Task: estimate the DFT (r2SCAN) result for the (11-20) surface of Ni3Si4 [R-3m] (7.2 Å film).
Answer: surface energy γ 1.8 J m⁻²

Task: estimate the hybrid DFT (HSE06) result for AuAg2Zn [#12].
Answer: cell volume per atom 17 Å³/atom

Task: estimate the DFT (r2SCAN) result for CoRh2InB [P4/mmm].
Answer: heat of formation -0.3 eV atom⁻¹

Task: estimate the DFT (r2SCAN) result for Ti5Mn2Ga [#139].
Answer: ε″ (interband, 3 eV) 21 and ε″ (interband, 5 eV) 8.4

Task: estimate the DFT (r2SCAN) result for Mg5PdAu4 [P4/mmm].
Answer: ε″ (interband, 0.5 eV) 55, ε″ (interband, 0.75 eV) 27, ε″ (interband, 1 eV) 25, ε″ (interband, 1.25 eV) 34, ε″ (interband, 1.5 eV) 22 and ε″ (interband, 2 eV) 9.3

Task: estimate the r2SCAN+U result for CuNiP2O7 [#5].
Answer: E above hull 19 meV per atom and density 4.20 g/cm3

Q: What does DFT (r2SCAN) give for Hf6CoSb2 [P-62m]?
A: The Sb quadrupolar coupling constant CQ (absolute value) is 33.6 MHz and the highest NQR transition frequency for Sb is 10.1 MHz.

Q: What does GW (G0W0@r2SCAN) give for Y3InCu4O8 [R-3m]?
A: The calculated band gap Eg is 2.9 eV.